Simulation summary

Ac2Rh [R-3m] was studied in r2SCAN+rVV10, where its unit-cell volume (hexagonal axes) equals 324.8 Å³, its number of formula units Z equals 3 and its volume per atom equals 36.09 Å³.
Sc6CoRu5 [Immm, #71] was studied in DFT-r2SCAN, where its unit-cell volume equals 389.0 Å³, its number of atoms in the cell equals 24 and its volume per atom equals 16.21 Å³.